| Formula | Symmetry | System | Method | Remark | Result |
|---|---|---|---|---|---|
| K5Se3 | No. 87 | - | r2SCAN+rVV10 | - | energy of formation -1.3 eV per atom |
| MoSSe | No. 156 | Bi on the Se site (site 3 of 3), 1 out of 12 | r2SCAN+D3(BJ) | - | substitution energy 2.3 eV |
| Cs2RbMn2Cl7 | No. 139 | - | r2SCAN+U+rVV10 | - | distance to the next valence band of its spin 0.00 eV |
| LaIrAl6 | No. 123 | - | r2SCAN meta-GGA | - | volume 19 Å³ per atom |
| AlSnO(BO3) | Pnma | at 300 K | r2SCAN meta-GGA | - | frequency below which heat is carried in 100 nm grains (50%) 77 cm-1; frequency below which heat is carried in 100 nm grains (90%) 362 cm-1 |
| CdSbO2I | No. 11 | - | r2SCAN meta-GGA | - | hole mass (at 6° from [10−1]) 0.48 m_e; hole mass (along b) 0.94 m_e; hole mass (along [101]) 2.6 m_e |
| cubic BAs(111)B/rhombohedral SmSI(0001) | - | - | r2SCAN+rVV10 | - | work of separation 0.159 J/m²; shortest distance across 3.57 Å |
| 4H-SiC | - | Mg–O defect pair (Mg(Si)–O(C)) | HSE06 hybrid DFT | shallow levels aren't counted | highest stable charge 1 e; lowest stable charge -1 e |
| KUNb6Cl18 | R3 | - | r2SCAN+U | - | site moments (U) 2.70 μB |
| P63cm YInO3(10-10) on I4/mcm KN3(001) | - | - | r2SCAN+rVV10 | - | work of separation 0.705 J/m²; shortest distance across 2.33 Å; interface dipole -0.989 eV |
| YTlSe2 | No. 194 | biaxially strained by +2% in the (0001) plane, cell otherwise fixed | r2SCAN meta-GGA | without LO-TO splitting | top optical phonon 219 cm⁻¹ |
| CuAlTe2 | Pm | - | r2SCAN+SOC | The undoped crystal's own electrons and holes change the coefficient by 10 μV/K or more up to 10¹⁸ per cm³ at 900 K, and the second set's often at heavier doping and lower temperature too. Those values hang on the gap, and on giving electrons and holes the same relaxation time. r2SCAN usually makes a gap too narrow. HSE06 gives these bands a gap of 1.30 eV | undoped Seebeck coefficient with scattering by density of states (600 K) 111 μV/K; undoped Seebeck coefficient with scattering by density of states (900 K) -26 μV/K |